DFT results

r²SCAN gives Na6Hg3F14 (sodium mercury fluoride) (P3, no. 143) an E_above_hull of 78 meV/atom, an E_coh of 3.03 eV atom⁻¹, a theoretical density of 4.81 g/cc and a formation energy with SOC of -2.157 eV atom⁻¹.
r²SCAN gives BaMg2IrGe (barium magnesium iridium germanide) (P4/mmm, no. 123) an electronic density of states N(EF) with SO coupling of 0.43 per eV per atom.
r2SCAN+rVV10 shifted to the HSE06 gap predicts that C9H16N3O2P (P21, no. 4) has a refractive index at 589 nm at 30° to the c axis of 1.70, a refractive index for 589 nm light polarised at an angle of 20° to the a-axis of 1.74 and a refractive index nb at 589 nm of 1.75.
r²SCAN predicts that intermetallic Fe2RhPt (P4/mmm, no. 123) has a Fe spin moment magnitude (with SOC) of 3.32 Bohr magnetons.
PBEsol+SOC gives anti-CdI2-type Ti2O (P-3m1, no. 164) a theoretical bandgap of 0.00 eV.
r²SCAN gives PdPt5B3 (palladium platinum boride) (C2/m, no. 12) a zz component of the Pd electric-field-gradient tensor in its principal axis system of -3.50 ×10²¹ V/m², a Pd NQCC (absolute value) of 55.9 MHz and a highest ν_NQR(Pd) of 15.0 MHz.
r2SCAN+rVV10 gives CsAuBr2 (cesium gold bromide) (R-3m, no. 166) a distance between the nearest gold and bromine atoms of 2.39 Å and a distance between the nearest cesium and bromine atoms of 3.61 Å.
r²SCAN gives the (10-11) face of Co2ZnB (cobalt zinc boride) (P-6m2, no. 187) a γ_surf of 1.95 J/m2.
r²SCAN predicts that Pt in contact with InGaAs2(110) has a specific interfacial energy of -0.556 J/m2.
r²SCAN predicts that intermetallic SrNi2Ga3 (Cmcm, no. 63) has a mean net atomic charge of Sr from Bader analysis of 1.31 e, a mean net atomic charge of Ni from Bader analysis of -0.47 e and a mean net atomic charge of Ga from Bader analysis of -0.12 e.
r²SCAN gives NaLiP2O6 (C2/c, no. 15) a zz component of the Na electric-field-gradient tensor in its principal axis system of 1.19 ×10²¹ V/m², an asymmetry parameter η of the Na EFG tensor of 0.79, a Na NQCC (absolute value) of 3.00 MHz, a highest ν_NQR(Na) of 1.64 MHz, a zz component of the Li electric-field-gradient tensor in its principal axis system of -0.195 ×10²¹ V/m² and an asymmetry parameter η of the Li EFG tensor of 0.20.
PET-MAD-S 1.6 (machine-learned potential) gives Cd3HgS2Se2 (R3m, no. 160) ((10-10) plane strained biaxially by +3%, remaining dimensions unchanged) a lowest optical-branch frequency at the BZ center (negative for an imaginary mode) of 23.77 cm^-1.
r²SCAN gives LiBa2PtO6 (lithium barium platinum oxide) (Fm-3m, no. 225) an electron effective mass for density of states calculations of 0.87 m₀, a conduction band effective density of states Nc at room temperature of 2e+19 cm⁻³, a gap to the next-higher conduction band in the same spin channel of 0.45 eV, a hole eff. mass of 2.7 m₀, a density of states effective mass of holes of 4.5 m₀ and a valence band effective density of states Nv at room temperature of 2.4e+20 cm⁻³.
r2SCAN+rVV10 gives CaBi2Te4 (calcium bismuth telluride) (R-3m, no. 166) a theoretical minimum direct band gap of 1.04 eV and a theoretical band gap with SOC of 0.00 eV.
r²SCAN predicts that Pr2Zr2O7 (praseodymium zirconium oxide) (Fd-3m, no. 227) has a bulk modulus B0 of 174 GPa.
r2SCAN+rVV10 with HSE06 band edges gives Mg vacancy in Cu2MgSnTe4 (I-4) (in the growth that favours it most) (remark: further charges may be stable) a formation energy (charge +2, Fermi level at VBM) of 1.83 eV, a formation energy (charge -1, Fermi level at VBM) of 1.41 eV and a formation energy (charge -2, Fermi level at VBM) of 1.63 eV.
HSE predicts that intermetallic Pd5Sn (C2/m, no. 12) (under biaxial strain of -3% in the (010) plane) has a mean density of states in a window of roughly ±0.2 eV centred on EF of 0.352 states/eV per atom, a strain energy per atom of 17.12 meV/atom and an average in-plane normal stress (+ tensile, − compressive) of -6.655 GPa.
r²SCAN gives tetragonal MnCuAs (P4/nmm, no. 129) a Cu NQCC (absolute value) of 3.12 MHz, a highest ν_NQR(Cu) of 1.56 MHz, a zz component of the As electric-field-gradient tensor in its principal axis system of 1.60 ×10²¹ V/m², an asymmetry parameter η of the As EFG tensor of 0.00, an As NQCC (absolute value) of 12.0 MHz and a highest ν_NQR(As) of 6.00 MHz.
r2SCAN + SOC gives holes in Mg2InSbO6 (R3) a thermopower S with 1e+18 carriers/cm³ at 900 K of 879 μV/K, a thermopower S with 1e+19 carriers/cm³ at 900 K of 681 μV/K, a thermopower S with 1e+20 carriers/cm³ at 900 K of 483 μV/K and a thermopower S with 1e+21 carriers/cm³ at 900 K of 284 μV/K.
r2SCAN+U gives SrCeO2I (Cmcm, no. 63) a distance between the nearest cerium and oxygen atoms of 2.29 Å, a distance between the nearest strontium and oxygen atoms of 2.45 Å and a distance between the nearest strontium and iodine atoms of 3.74 Å.
r²SCAN gives La2MgIr3P4 (lanthanum magnesium iridium phosphide) (P-4m2, no. 115) an imaginary dielectric function ε2 (interband only) at 3 eV of 11 and an imaginary dielectric function ε2 (interband only) at 5 eV of 9.7.
r²SCAN predicts that an I atom occupying a Br lattice site (site 2 of 2) in Cs2TaSBr5 (I4mm, no. 107) (1/20 substitution) has a substitution energy E_sub of 0.67 eV.
r²SCAN gives the Mössbauer hyperfine parameters of 197Au in intermetallic HfAgAuIn (F-43m, no. 216) a nuclear quadrupole splitting of Au of 0.00 mm/s.
r²SCAN gives Ag2MnSnS4 (silver manganese tin sulfide) (I-42m, no. 121) (at T = 300 K) a κ_lat (a axis) of 1.1 W/(m K), a κ_lat (b axis) of 1.1 W/(m K) and a κL along c of 0.68 W/(m K).